Compound & Theory & Interfacial distance [angstrom] \\
\hline
Pt$_{2}$Si(101)–NiAl(110) interface & r2SCAN+rVV10 & 2.02 \\